Calculated properties

Ta3Co4Ge2Si2 (Immm, No. 71) by DFT-PBEsol → volume of the unit cell 287.6 Å³, number of formula units Z 2, volume per atom 13.07 Å³
B5AlN6 (P31m, No. 157) by DFT-PBE → unit cell volume 79.82 Å³, number of atoms in the cell 12